Calculated properties

Formula  Space group  Method  Result
Y2Hf2HO  P-4m2  PBE  unit cell volume 121.4 Å³; number of atoms in the cell 6
Ba2AlGa3Te8  P-42m  PBEsol  unit-cell volume 472.0 Å³; number of atoms in the cell 14; volume per atom 33.71 Å³
face-centered cubic Ag  -  OFR2  unit cell volume (4 atoms) 67.24 Å³; volume per atom 16.81 Å³
Be2Cd3S4Te  No. 119  PET-OMat-S (machine-learned potential)  conventional cell volume 450.2 Å³; number of atoms in the cell 20
Co2NiSi6  No. 69  GFN1-xTB (tight binding)  volume of the unit cell (Z = 4) 503.7 Å³
CaLaCu4Si2  P-6m2  r2SCAN  cell volume V 145.9 Å³; number of atoms in the cell 8
Bi2CdO4  No. 135  r2SCAN  unit cell volume (28 atoms) 517.4 Å³
MoSSe  No. 6  PET-OMat-S+D3(BJ) (machine-learned potential)  unit cell volume 222.8 Å³; number of formula units Z 4
Li4Ag3AuS4  C2/m  PBEsol  conventional cell volume 444.5 Å³; number of atoms in the cell 24; volume per atom 18.52 Å³
CsSc21As18Te6  No. 162  r2SCAN+rVV10  unit-cell volume (46 atoms) 1119 Å³
BaSr2Zn3O6  No. 5  r2SCAN  conventional cell volume (24 atoms) 376.7 Å³
Cu2NF  No. 115  revPBE+D3  conventional cell volume 46.93 Å³; number of atoms in the cell 4
MnNiIr2  No. 139  r2SCAN  cell volume V (Z = 2) 104.4 Å³
La4Au3Ge  Pmm2  r2SCAN  unit cell volume (Z = 1) 222.6 Å³; volume per atom 27.83 Å³
MgZrN2  No. 166  r2SCAN  unit-cell volume (hexagonal axes) 137.3 Å³; number of atoms in the cell 12; volume per atom 11.44 Å³
CoNiSi4  P4/nmm  PBE  volume of the conventional unit cell 156.2 Å³; number of atoms in the cell 12